Simulation summary

At the HSE level, TaNiSb (space group P63/mmc, no. 194) (remark: doubtful: it includes the strain energy of another functional's geometry) shows a formation energy of -0.10 eV per atom.
At the rVV10 level, FeRh4ZnSn2 (space group P4/mmm, no. 123) (remark: not the ground state) shows a formation energy of -0.32 eV per atom.
According to r²SCAN, SrZr(BO3)2 (space group R-3, no. 148) has a formation energy of -3.17 eV per atom.
At the r²SCAN level, K2CdP2O7 (space group C2/c, no. 15) shows a formation energy of -2.34 eV per atom.